When ZrTi2C3 [P-3m1] is calculated with r2SCAN, the ⟨ε_2^inter⟩ (800–2500 nm) is 26.
We ran r2SCAN on Sc2RuZnC [P4/mmm] and found that its ⟨ε_2^inter⟩ (800–2500 nm) is 25.
When Cr2AlB2 [P4/mbm] is calculated with r2SCAN, the ⟨ε_2^inter⟩ (800–2500 nm) is 16.
When MgTi2V [P4/mmm] is calculated with r2SCAN, the ⟨ε_2^inter⟩ (800–2500 nm) is 40.
When YSc6S8 [Fm-3m] is calculated with r2SCAN, the ⟨ε_2^inter⟩ (800–2500 nm) is 4.6.
When La3Co2Al3 [C2/m] is calculated with r2SCAN, the ⟨ε_2^inter⟩ (800–2500 nm) is 38.
We ran r2SCAN on PdAg2Au [I4/mmm] and found that its ⟨ε_2^inter⟩ (800–2500 nm) is 11.
We ran r2SCAN on NiAuS2 [P6_3/mmc] and found that its ⟨ε_2^inter⟩ (800–2500 nm) is 14.
When CaNiSi2 [P63/mmc] is calculated with r2SCAN, the ⟨ε_2^inter⟩ (800–2500 nm) is 9.1.
When Ni2PtAl3 [P-3m1] is calculated with r2SCAN, the ⟨ε_2^inter⟩ (800–2500 nm) is 7.4.
When Y4C [P-3m1] is calculated with r2SCAN, the ⟨ε_2^inter⟩ (800–2500 nm) is 17.
We ran r2SCAN on LaYbSn [I4/mmm] and found that its ⟨ε_2^inter⟩ (800–2500 nm) is 22.
When Ni2RhCu5 [Pbam] is calculated with r2SCAN, the ⟨ε_2^inter⟩ (800–2500 nm) is 67.
When Sc3Zr2 [C2/c] is calculated with r2SCAN, the ⟨ε_2^inter⟩ (800–2500 nm) is 32.